Simulation summary

[HSE06 with spin–orbit coupling] lithium hexafluorosilicate [P321, no. 150], holes (remark: The holes are so heavy that they may hop rather than move in bands, which the calculation assumes): S (600 K, doping 1e+18 cm⁻³) = 889 uV/K, S (600 K, doping 1e+19 cm⁻³) = 690 uV/K, S (600 K, doping 1e+20 cm⁻³) = 492 uV/K, S (600 K, doping 1e+21 cm⁻³) = 293 uV/K
[r2SCAN with spin–orbit coupling] ScGeF7 [P21/m], holes (remark: The holes are so heavy that they may hop rather than move in bands, which the calculation assumes): S (600 K, doping 1e+18 cm⁻³) = 793 uV/K, S (600 K, doping 1e+19 cm⁻³) = 595 uV/K, S (600 K, doping 1e+20 cm⁻³) = 397 uV/K, S (600 K, doping 1e+21 cm⁻³) = 207 uV/K
[HSE06 with spin–orbit coupling] ScTaO4 [Pnc2], holes: S (600 K, doping 1e+18 cm⁻³) = 838 uV/K, S (600 K, doping 1e+19 cm⁻³) = 639 uV/K, S (600 K, doping 1e+20 cm⁻³) = 441 uV/K, S (600 K, doping 1e+21 cm⁻³) = 247 uV/K
[r2SCAN with spin–orbit coupling] LaAsP4 [P2_1/m, no. 11], negative charge carriers (e⁻) (remark: The undoped crystal's own electrons and holes change the coefficient by 10 μV/K or more up to 10¹⁹ per cm³ at 600 K and up to 10²⁰ at 900 K, and the second set's often at heavier doping and lower temperature too. Those values hang on the gap, and on giving electrons and holes the same relaxation time. r2SCAN usually makes a gap too narrow. HSE06 gives these bands a gap of 0.63 eV): S (600 K, doping 1e+18 cm⁻³) = -126 uV/K, S (600 K, doping 1e+19 cm⁻³) = -230 uV/K, S (600 K, doping 1e+20 cm⁻³) = -133 uV/K
[HSE06 with spin–orbit coupling] langasite-type STGS, holes: S (600 K, doping 1e+18 cm⁻³) = 790 uV/K, S (600 K, doping 1e+19 cm⁻³) = 592 uV/K, S (600 K, doping 1e+20 cm⁻³) = 393 uV/K, S (600 K, doping 1e+21 cm⁻³) = 193 uV/K
[HSE06 with spin–orbit coupling] bismuth germanate [I-43d, no. 220], negative charge carriers (e⁻): S (600 K, doping 1e+18 cm⁻³) = -727 uV/K, S (600 K, doping 1e+19 cm⁻³) = -529 uV/K, S (600 K, doping 1e+20 cm⁻³) = -330 uV/K, S (600 K, doping 1e+21 cm⁻³) = -131 uV/K
[HSE06 with spin–orbit coupling] Ba2SnTe3 [C2/c], electrons: S (600 K, doping 1e+18 cm⁻³) = -620 uV/K, S (600 K, doping 1e+19 cm⁻³) = -423 uV/K, S (600 K, doping 1e+20 cm⁻³) = -232 uV/K, S (600 K, doping 1e+21 cm⁻³) = -83 uV/K
[HSE06 with spin–orbit coupling] Zr3O3N2 [Cm, no. 8], negative charge carriers (e⁻): S (600 K, doping 1e+18 cm⁻³) = -662 uV/K, S (600 K, doping 1e+19 cm⁻³) = -464 uV/K, S (600 K, doping 1e+20 cm⁻³) = -270 uV/K, S (600 K, doping 1e+21 cm⁻³) = -111 uV/K
[HSE06 with spin–orbit coupling] BaMo2O4(PO4)2 [P21/c], electrons (remark: The electrons are so heavy that they may hop rather than move in bands, which the calculation assumes): S (600 K, doping 1e+18 cm⁻³) = -814 uV/K, S (600 K, doping 1e+19 cm⁻³) = -615 uV/K, S (600 K, doping 1e+20 cm⁻³) = -417 uV/K, S (600 K, doping 1e+21 cm⁻³) = -219 uV/K
[HSE06 with spin–orbit coupling] Ba3Zr2TiO9 [P-3m1, no. 164], negative charge carriers (e⁻): S (600 K, doping 1e+18 cm⁻³) = -688 uV/K, S (600 K, doping 1e+19 cm⁻³) = -490 uV/K, S (600 K, doping 1e+20 cm⁻³) = -296 uV/K, S (600 K, doping 1e+21 cm⁻³) = -128 uV/K
[r2SCAN with spin–orbit coupling] GeTa2O6 [Cc], electrons: S (600 K, doping 1e+18 cm⁻³) = -759 uV/K, S (600 K, doping 1e+19 cm⁻³) = -561 uV/K, S (600 K, doping 1e+20 cm⁻³) = -362 uV/K, S (600 K, doping 1e+21 cm⁻³) = -165 uV/K
[HSE06 with spin–orbit coupling] Na2Sn(C2O4)2 [C2/c, no. 15], negative charge carriers (e⁻): S (600 K, doping 1e+18 cm⁻³) = -748 uV/K, S (600 K, doping 1e+19 cm⁻³) = -550 uV/K, S (600 K, doping 1e+20 cm⁻³) = -352 uV/K, S (600 K, doping 1e+21 cm⁻³) = -157 uV/K
[HSE06 with spin–orbit coupling] AgSnVO5 [C2/c], electrons: S (600 K, doping 1e+18 cm⁻³) = -607 uV/K, S (600 K, doping 1e+19 cm⁻³) = -409 uV/K, S (600 K, doping 1e+20 cm⁻³) = -218 uV/K, S (600 K, doping 1e+21 cm⁻³) = -71 uV/K
[r2SCAN with spin–orbit coupling] CaBi6V4O20 [P-1], electrons (remark: The electrons are so heavy that they may hop rather than move in bands, which the calculation assumes): S (600 K, doping 1e+18 cm⁻³) = -728 uV/K, S (600 K, doping 1e+19 cm⁻³) = -529 uV/K, S (600 K, doping 1e+20 cm⁻³) = -330 uV/K, S (600 K, doping 1e+21 cm⁻³) = -127 uV/K
[r2SCAN with spin–orbit coupling] Cu2CdGeSeS3 [Cm, no. 8], holes (remark: The undoped crystal's own electrons and holes change the coefficient by 10 μV/K or more up to 10¹⁸ per cm³ at 600 K and up to 10¹⁹ at 900 K, and the second set's often at heavier doping and lower temperature too. Those values, of which some even have their sign reversed, hang on the gap, and on giving electrons and holes the same relaxation time. r2SCAN usually makes a gap too narrow. HSE06 gives these bands a gap of 1.40 eV): S (600 K, doping 1e+18 cm⁻³) = 648 uV/K, S (600 K, doping 1e+19 cm⁻³) = 505 uV/K, S (600 K, doping 1e+20 cm⁻³) = 311 uV/K, S (600 K, doping 1e+21 cm⁻³) = 139 uV/K
[HSE06 with spin–orbit coupling] Hf2TiNi4Sb4 [I-42m], holes: S (600 K, doping 1e+18 cm⁻³) = 601 uV/K, S (600 K, doping 1e+19 cm⁻³) = 423 uV/K, S (600 K, doping 1e+20 cm⁻³) = 232 uV/K, S (600 K, doping 1e+21 cm⁻³) = 107 uV/K